First-principles data

Sc2MgTe2Br4 (C2/m) by r²SCAN+rVV10 → volumetric mass density 4.32 g/cm3, energy relative to competing phases 38 meV atom⁻¹, cohesive energy 4.00 eV per atom